DFT results

Within DFT (r2SCAN), NbNiRh [Amm2, no. 38] is found to have an elastic stiffness constant C11 of 294 GPa, an elastic stiffness constant C12 of 232 GPa, an elastic stiffness constant C13 of 166 GPa, an elastic stiffness constant C22 of 286 GPa, an elastic stiffness constant C23 of 209 GPa and an elastic stiffness constant C33 of 291 GPa.

Within DFT (r2SCAN), La2Pd8As [Amm2] is found to have an elastic stiffness constant C44 of 33.8 GPa, an elastic stiffness constant C55 of 44.3 GPa and an elastic stiffness constant C66 of 30.0 GPa.

Within r2SCAN+rVV10, C₉H₁₁ClN₄ [P-1, no. 2] is found to have an elastic stiffness constant C24 of 2.1 GPa, an elastic stiffness constant C25 of 0.0 GPa, an elastic stiffness constant C26 of -1.8 GPa, an elastic stiffness constant C34 of -3.1 GPa, an elastic stiffness constant C35 of 1.2 GPa and an elastic stiffness constant C36 of 0.0 GPa.

La₂MgRhSr [P4/mmm, no. 123] was studied in DFT (r2SCAN), where its elastic stiffness constant C11 equals 87.3 GPa, its elastic stiffness constant C12 equals 28.8 GPa, its elastic stiffness constant C13 equals 19.4 GPa, its elastic stiffness constant C33 equals 60.7 GPa, its elastic stiffness constant C44 equals 16.3 GPa and its elastic stiffness constant C66 equals 14.8 GPa.

O₉V₄ [C2/m, no. 12] was studied in r2SCAN+U, where its elastic stiffness constant C11 equals 113 GPa, its elastic stiffness constant C12 equals 68.3 GPa, its elastic stiffness constant C13 equals 15.1 GPa, its elastic stiffness constant C22 equals 182 GPa, its elastic stiffness constant C23 equals 33.5 GPa and its elastic stiffness constant C33 equals 59.2 GPa.

Within DFT (r2SCAN), LaScNi2Si4 [Amm2] is found to have an elastic stiffness constant C11 of 226 GPa, an elastic stiffness constant C12 of 61.6 GPa, an elastic stiffness constant C13 of 103 GPa, an elastic stiffness constant C22 of 184 GPa, an elastic stiffness constant C23 of 94.6 GPa and an elastic stiffness constant C33 of 205 GPa.

Ca2Pd2Si [Fdd2] was studied in DFT (r2SCAN), where its elastic stiffness constant C44 equals 21.5 GPa, its elastic stiffness constant C55 equals 35.1 GPa and its elastic stiffness constant C66 equals 37.2 GPa.

Within r2SCAN+U, Ba₉Ca₃Fe₈La₄O₃₀ [P1, no. 1] is found to have an elastic stiffness constant C11 of 152 GPa, an elastic stiffness constant C12 of 58.2 GPa, an elastic stiffness constant C13 of 59.5 GPa, an elastic stiffness constant C22 of 183 GPa, an elastic stiffness constant C23 of 72.7 GPa and an elastic stiffness constant C33 of 184 GPa.

GeK₄O₄ [P-1, no. 2] was studied in DFT (r2SCAN), where its elastic stiffness constant C24 equals 4.6 GPa, its elastic stiffness constant C25 equals 7.8 GPa, its elastic stiffness constant C26 equals 4.6 GPa, its elastic stiffness constant C34 equals -6.2 GPa, its elastic stiffness constant C35 equals -4.7 GPa and its elastic stiffness constant C36 equals 2.1 GPa.

Y2Rh3IrGa4 [P-4m2] was studied in DFT (r2SCAN), where its elastic stiffness constant C11 equals 193 GPa, its elastic stiffness constant C12 equals 103 GPa, its elastic stiffness constant C13 equals 121 GPa, its elastic stiffness constant C33 equals 188 GPa, its elastic stiffness constant C44 equals 25.0 GPa and its elastic stiffness constant C66 equals 39.5 GPa.

Pd2Pt3Ag [P-3m1] was studied in DFT (r2SCAN), where its elastic stiffness constant C11 equals 335 GPa, its elastic stiffness constant C12 equals 158 GPa, its elastic stiffness constant C13 equals 151 GPa, its elastic stiffness constant C33 equals 295 GPa, its elastic stiffness constant C44 equals 39.3 GPa and its elastic stiffness constant C14 equals -13.3 GPa.

CoCuO₁₂V₄ [P1, no. 1] was studied in r2SCAN+U, where its elastic stiffness constant C45 equals 0.4 GPa, its elastic stiffness constant C46 equals -0.7 GPa and its elastic stiffness constant C56 equals -0.2 GPa.